Calculations on Bi3ScSe6 in P21/m (temperature: 300, bands: hse06, doping: 19) with Boltzmann transport at a constant relaxation time (r2SCAN's bands fitted to HSE06's, with spin-orbit coupling) yield a thermopower at n = 10¹⁹ cm⁻³ and T = 300 K within the constant scattering time approximation of -271 μV K⁻¹, an electron conductivity effective mass at room temperature and a carrier concentration of 10¹⁹ cm⁻³ of 0.52 m_0, an n-type complexity factor Nv*K* at room temperature and n = 10¹⁹ cm⁻³ of 1.9, a maximum n-type power factor at room temperature (τ = 10 fs) of 6.7 μW/(cm K²), a doping-optimised n-type power factor along the most favourable axis at room temperature for a 10 fs scattering time of 14.8 μW/(cm K²) and a peak σS² along the most favorable axis relative to σS² along the least favorable axis at equal n-type doping (300 K) of 22.6.